{"formula": "CNbZr", "sg": "R3m", "xc": "SevenNet-l3i5 (machine-learned potential)", "unit cell volume (hexagonal axes) [Å³]": 142.5, "number of formula units Z": 3}
{"formula": "AsO3Tl", "sg": "Pbcm", "xc": "r2SCAN+rVV10", "unit cell volume (Z = 4) [Å³]": 316.4}
{"formula": "CuO3Ta", "sg": "C2/m", "xc": "DFT (r2SCAN)", "unit cell volume (40 atoms) [Å³]": 549.6}
{"formula": "rhombohedral Bi", "xc": "PET-OMAD-S (machine-learned potential)", "unit cell volume (hexagonal axes) [Å³]": 206.5, "number of atoms in the cell": 6}
{"formula": "AlCuSr2", "sg": "R3m", "xc": "DFT (PBEsol)", "unit cell volume (hexagonal axes) [Å³]": 394.3, "number of formula units Z": 3}
{"formula": "CeMgP2Pd2", "sg": "P-3m1", "xc": "DFT (r2SCAN)", "unit cell volume (6 atoms) [Å³]": 104.6}
{"formula": "1T-HfSe2", "xc": "PET-OMat-S+D3(BJ) (machine-learned potential)", "unit cell volume (3 atoms) [Å³]": 72.80}
{"formula": "Br6GaK2Tl", "sg": "Fm-3m", "xc": "PET-OMat-S (machine-learned potential)", "unit cell volume [Å³]": 1477, "number of formula units Z": 4}
{"formula": "Sr2Ga3", "sg": "Fdd2", "xc": "PET-OMat-S (machine-learned potential)", "unit cell volume [Å³]": 1072, "number of atoms in the cell": 40, "volume per atom [Å³]": 26.81}
{"formula": "FNa2S2V", "sg": "C2/m", "xc": "HISS", "unit cell volume [Å³]": 197.8, "number of formula units Z": 2, "volume per atom [Å³]": 16.48}
{"formula": "C3GePb4", "sg": "P3m1", "xc": "optB88-vdW", "unit cell volume [Å³]": 181.7, "number of atoms in the cell": 8}
{"formula": "Ca2Ni", "sg": "Pnma", "xc": "r2SCAN+rVV10", "unit cell volume (Z = 4) [Å³]": 343.1, "volume per atom [Å³]": 28.59}
{"formula": "Ti2GaSb3", "sg": "P-4m2", "xc": "DFT (PBEsol)", "unit cell volume [Å³]": 118.3, "number of formula units Z": 1, "volume per atom [Å³]": 19.72}
{"formula": "AsBiIrLiO6", "sg": "R3", "xc": "DFT (PBEsol)", "unit cell volume (hexagonal axes, Z = 3) [Å³]": 367.3}
{"formula": "Ge2MoV2", "sg": "P4/mbm", "xc": "HSEsol", "unit cell volume [Å³]": 138.1, "number of atoms in the cell": 10}
{"formula": "Au2Rb2Se4Th", "sg": "C2/m", "xc": "DFT (r2SCAN)", "unit cell volume [Å³]": 537.4, "number of atoms in the cell": 18, "volume per atom [Å³]": 29.86}
{"formula": "Cd2ZnSSe2", "sg": "I-4m2", "xc": "Stillinger-Weber (force field)", "unit cell volume (Z = 2) [Å³]": 300.2}
{"formula": "Co6GaGeNb4", "sg": "P-6m2", "xc": "DFT (PBEsol)", "unit cell volume [Å³]": 306.3, "number of formula units Z": 2}
{"formula": "Cu7Rh", "sg": "Fm-3m", "xc": "PET-OMat-S (machine-learned potential)", "unit cell volume [Å³]": 390.6, "number of formula units Z": 4}
{"formula": "O3SrTi", "sg": "R3m", "xc": "DFT (LDA)", "unit cell volume (hexagonal axes, 15 atoms) [Å³]": 172.8}
{"formula": "AlGaInO6Sc", "sg": "R3", "xc": "SevenNet-0+D3(BJ) (machine-learned potential)", "unit cell volume (hexagonal axes) [Å³]": 313.9, "number of formula units Z": 3}
{"formula": "AgO48Ta16Zn7", "sg": "Cm", "xc": "r2SCANh", "unit cell volume (144 atoms) [Å³]": 1659}
{"formula": "Ga3InS4", "sg": "P3m1", "xc": "PBE+D3(BJ)", "unit cell volume (8 atoms) [Å³]": 180.8, "volume per atom [Å³]": 22.60}
{"formula": "Ge3PbSe4", "sg": "Pm", "xc": "r2SCAN+rVV10", "unit cell volume (Z = 1) [Å³]": 207.4, "volume per atom [Å³]": 25.92}
{"formula": "CaGa4O8Zn", "sg": "F-43m", "xc": "WC", "unit cell volume [Å³]": 622.8, "number of formula units Z": 4, "volume per atom [Å³]": 11.12}
{"formula": "In2SiTe5", "sg": "Cc", "xc": "r2SCAN+rVV10", "unit cell volume [Å³]": 1101, "number of formula units Z": 4, "volume per atom [Å³]": 34.42}
{"formula": "O2ScZn", "sg": "P3m1", "xc": "DFT (r2SCAN)", "unit cell volume (80 atoms) [Å³]": 996.8, "volume per atom [Å³]": 12.46}
{"formula": "Hg3Se2Te2Zn", "sg": "Cmm2", "xc": "DFT (LDA)", "unit cell volume (16 atoms) [Å³]": 460.7}
{"formula": "CuGe2NiTh", "sg": "I-4m2", "xc": "DFT (r2SCAN)", "unit cell volume [Å³]": 171.0, "number of formula units Z": 2}
{"formula": "C2N2PtZn", "sg": "Cmcm", "xc": "DFT (r2SCAN)", "unit cell volume [Å³]": 382.8, "number of atoms in the cell": 24}
{"formula": "Ca4ScTe6Y", "sg": "C2/m", "xc": "MACE-MPA-0 (machine-learned potential)", "unit cell volume (24 atoms) [Å³]": 731.8}
{"formula": "TiW", "sg": "Cmmm", "xc": "revPBE", "unit cell volume [Å³]": 65.71, "number of formula units Z": 2}